Fe2TlNaCl8 (space group #12) by HSE06 => sizes of the largest moments within atomic spheres (Fe) 3.94 μB, sizes of the largest moments within atomic spheres (Cl) 0.15 μB
FeNaRb2O4 (space group #5) by HSE06 => sizes of the largest moments within atomic spheres (Fe) 2.33 μB, sizes of the largest moments within atomic spheres (O) 0.14 μB